## BiTeS [C2/m, monoclinic]
r2SCAN+rVV10 results
remark: has imaginary modes; may be too low, without LO-TO splitting
ω_max: 296 cm-1

## AgGeO(AsO4) [C2/c]
r2SCAN results
ω_max: 910 cm-1
average phonon frequency: 377 cm-1
Debye temperature θ_D from the average phonon frequency: 724 K
width of the largest phonon bandgap: 122 cm-1
ZPE: 70.1 meV atom⁻¹
heat capacity per unit mass at constant volume and 298 K: 0.443 J/g·K

## Ca8N4S [F-43m]
r2SCAN results
ω_max: 489 cm-1
average phonon frequency: 246 cm-1
Debye temperature θ_D from the average phonon frequency: 471 K
width of the largest phonon bandgap: 0 cm-1
ZPE: 45.7 meV atom⁻¹
heat capacity per unit mass at constant volume and 298 K: 0.696 J/g·K

## InI [Cmcm, orthorhombic]
r2SCAN+rVV10 results
ω_max: 110 cm-1
maximum ω_LO(Γ): 110 cm-1
average phonon frequency: 56 cm-1
Debye temperature θ_D from the average phonon frequency: 108 K
width of the largest phonon bandgap: 0 cm-1
ZPE: 10.4 meV atom⁻¹

## Ba2CrS3 [Pnma, orthorhombic]
r2SCAN+rVV10 results
ω_max: 318 cm-1
average phonon frequency: 156 cm-1
Debye temperature θ_D from the average phonon frequency: 299 K
width of the largest phonon bandgap: 20 cm-1
ZPE: 29.0 meV atom⁻¹
heat capacity per unit mass at constant volume and 298 K: 0.335 J/g·K

## BaLaCuO4 [I4mm]
r2SCAN results
remark: may be too low, without LO-TO splitting
ω_max: 560 cm-1

## FeAuO4 [I4_1md, tetragonal]
r2SCAN+U results
ω_max: 694 cm-1
average phonon frequency: 374 cm-1
Debye temperature θ_D from the average phonon frequency: 718 K
width of the largest phonon bandgap: 142 cm-1
ZPE: 69.6 meV atom⁻¹
heat capacity per unit mass at constant volume and 298 K: 0.353 J/g·K

## Na2Al(OH)4Cl [P4/nmm, tetragonal]
r2SCAN results
ω_max: 3719 cm-1
maximum ω_LO(Γ): 3719 cm-1
average phonon frequency: 766 cm-1
Debye temperature θ_D from the average phonon frequency: 1469 K
width of the largest phonon bandgap: 2595 cm-1
ZPE: 142.4 meV atom⁻¹

## Ag5AuF8 [I-4, tetragonal]
r2SCAN results
ω_max: 548 cm-1
maximum ω_LO(Γ): 544 cm-1
average phonon frequency: 176 cm-1
Debye temperature θ_D from the average phonon frequency: 337 K
width of the largest phonon bandgap: 153 cm-1
ZPE: 32.7 meV atom⁻¹

## Pr3IrO7 [Cmcm, orthorhombic]
r2SCAN results
remark: has imaginary modes; may be too low, without LO-TO splitting
ω_max: 668 cm-1

## SrCaYBiO6 [P-1]
r2SCAN results
ω_max: 668 cm-1
maximum ω_LO(Γ): 665 cm-1
average phonon frequency: 293 cm-1
Debye temperature θ_D from the average phonon frequency: 562 K
width of the largest phonon bandgap: 71 cm-1
ZPE: 54.4 meV atom⁻¹

## Bi2NiO6 [Pnnm, orthorhombic]
r2SCAN+U results
remark: may be too low, without LO-TO splitting
ω_max: 620 cm-1

## Y3VO6 [R-3, rhombohedral]
r2SCAN+U results
ω_max: 653 cm-1
maximum ω_LO(Γ): 637 cm-1
average phonon frequency: 329 cm-1
Debye temperature θ_D from the average phonon frequency: 631 K
width of the largest phonon bandgap: 12 cm-1
ZPE: 61.2 meV atom⁻¹

## Mo5As4 [I4/m, tetragonal]
r2SCAN results
ω_max: 323 cm-1
average phonon frequency: 197 cm-1
Debye temperature θ_D from the average phonon frequency: 378 K
width of the largest phonon bandgap: 0 cm-1
ZPE: 36.7 meV atom⁻¹
heat capacity per unit mass at constant volume and 298 K: 0.266 J/g·K

## Ba2Cu2PtO6 [R-3m, rhombohedral]
r2SCAN results
remark: has imaginary modes; may be too low, without LO-TO splitting
ω_max: 700 cm-1

## Ba2LuTaO6 [Fm-3m]
r2SCAN results
remark: has imaginary modes
ω_max: 825 cm-1

## BaAl2O(BO3)2 [R32]
r2SCAN results
ω_max: 1407 cm-1
maximum ω_LO(Γ): 1407 cm-1
average phonon frequency: 531 cm-1
Debye temperature θ_D from the average phonon frequency: 1018 K
width of the largest phonon bandgap: 285 cm-1
ZPE: 98.7 meV atom⁻¹

## NaSmGeO4 [Pnma]
r2SCAN results
ω_max: 846 cm-1
maximum ω_LO(Γ): 846 cm-1
average phonon frequency: 337 cm-1
Debye temperature θ_D from the average phonon frequency: 647 K
width of the largest phonon bandgap: 110 cm-1
ZPE: 62.7 meV atom⁻¹

## ZrMoP [P-62m, hexagonal]
r2SCAN results
ω_max: 435 cm-1
average phonon frequency: 237 cm-1
Debye temperature θ_D from the average phonon frequency: 455 K
width of the largest phonon bandgap: 30 cm-1
ZPE: 44.2 meV atom⁻¹
heat capacity per unit mass at constant volume and 298 K: 0.305 J/g·K

## Ba3Sc2WO9 [P-3m1, trigonal]
r2SCAN results
ω_max: 819 cm-1
average phonon frequency: 306 cm-1
Debye temperature θ_D from the average phonon frequency: 588 K
width of the largest phonon bandgap: 132 cm-1
ZPE: 57.0 meV atom⁻¹
heat capacity per unit mass at constant volume and 298 K: 0.366 J/g·K

## V2Te2O7F2 [P-1, triclinic]
r2SCAN+U+rVV10 results
ω_max: 1025 cm-1
maximum ω_LO(Γ): 1025 cm-1
average phonon frequency: 366 cm-1
Debye temperature θ_D from the average phonon frequency: 702 K
width of the largest phonon bandgap: 142 cm-1
ZPE: 68.1 meV atom⁻¹

## SrMgGe [P4/nmm, tetragonal]
r2SCAN results
remark: may be too low, without LO-TO splitting
ω_max: 286 cm-1

## cubic pyrochlore Y2Ge2O7
r2SCAN results
ω_max: 777 cm-1
average phonon frequency: 388 cm-1
Debye temperature θ_D from the average phonon frequency: 743 K
width of the largest phonon bandgap: 0 cm-1
ZPE: 72.1 meV atom⁻¹
heat capacity per unit mass at constant volume and 298 K: 0.465 J/g·K

## Zr3O3N2 [Cmcm]
r2SCAN results
ω_max: 785 cm-1
maximum ω_LO(Γ): 782 cm-1
average phonon frequency: 375 cm-1
Debye temperature θ_D from the average phonon frequency: 719 K
width of the largest phonon bandgap: 0 cm-1
ZPE: 69.7 meV atom⁻¹

## ZnBeTe2 [Pmn2_1, orthorhombic]
r2SCAN+rVV10 results
ω_max: 487 cm-1
maximum ω_LO(Γ): 487 cm-1
average phonon frequency: 202 cm-1
Debye temperature θ_D from the average phonon frequency: 387 K
width of the largest phonon bandgap: 182 cm-1
ZPE: 37.5 meV atom⁻¹

## NiPt5 [Cmmm, orthorhombic]
r2SCAN results
ω_max: 212 cm-1
average phonon frequency: 128 cm-1
Debye temperature θ_D from the average phonon frequency: 245 K
width of the largest phonon bandgap: 0 cm-1
ZPE: 23.7 meV atom⁻¹
heat capacity per unit mass at constant volume and 298 K: 0.140 J/g·K

## NaDyNiWO6 [P2_1, monoclinic]
r2SCAN+U results
ω_max: 888 cm-1
maximum ω_LO(Γ): 888 cm-1
average phonon frequency: 347 cm-1
Debye temperature θ_D from the average phonon frequency: 665 K
width of the largest phonon bandgap: 14 cm-1
ZPE: 64.5 meV atom⁻¹

## CaPO3F·2H2O [P-1, triclinic]
r2SCAN+rVV10 results
ω_max: 3703 cm-1
maximum ω_LO(Γ): 3703 cm-1
average phonon frequency: 852 cm-1
Debye temperature θ_D from the average phonon frequency: 1634 K
width of the largest phonon bandgap: 1542 cm-1
ZPE: 158.4 meV atom⁻¹

## CsCl-type BaSe
r2SCAN+rVV10 results
ω_max: 171 cm-1
maximum ω_LO(Γ): 171 cm-1
average phonon frequency: 91 cm-1
Debye temperature θ_D from the average phonon frequency: 175 K
width of the largest phonon bandgap: 0 cm-1
ZPE: 16.9 meV atom⁻¹
measured: BaSe (Fm-3m): zone-centre LO phonon 156 cm⁻¹

## ThOTe [P4/nmm, tetragonal]
r2SCAN+rVV10 results
ω_max: 532 cm-1
maximum ω_LO(Γ): 531 cm-1
average phonon frequency: 190 cm-1
Debye temperature θ_D from the average phonon frequency: 365 K
width of the largest phonon bandgap: 75 cm-1
ZPE: 35.4 meV atom⁻¹

## Tl4ThTe4 [C2/m]
r2SCAN+rVV10 results
ω_max: 151 cm-1
maximum ω_LO(Γ): 151 cm-1
average phonon frequency: 68 cm-1
Debye temperature θ_D from the average phonon frequency: 131 K
width of the largest phonon bandgap: 0 cm-1
ZPE: 12.7 meV atom⁻¹

## CaTiSiO5 [C2/c, monoclinic]
r2SCAN results
ω_max: 1022 cm-1
maximum ω_LO(Γ): 1009 cm-1
average phonon frequency: 433 cm-1
Debye temperature θ_D from the average phonon frequency: 831 K
width of the largest phonon bandgap: 64 cm-1
ZPE: 80.6 meV atom⁻¹